Calculated properties

PBEsol gives monoclinic HfCaF6 (space group C2/m, no. 12) a unit cell volume of 306.0 Å³, a number of formula units Z of 2 and a volume per atom of 19.12 Å³.
PET-MAD-S 1.6 (machine-learned potential) predicts that rhombohedral In3Te2 (space group R-3m, no. 166) has a unit cell volume (hexagonal axes, Z = 3) of 460.4 Å³ and a volume per atom of 30.69 Å³.
r²SCAN+rVV10 predicts that tetragonal W3Ta2Zr2O2 (space group I4/mmm, no. 139) has a cell volume V of 263.3 Å³ and a number of formula units Z of 2.
rev-vdW-DF2 predicts that rhombohedral GaBAsSb (space group R3m, no. 160) has a unit cell volume (hexagonal axes, 12 atoms) of 242.2 Å³.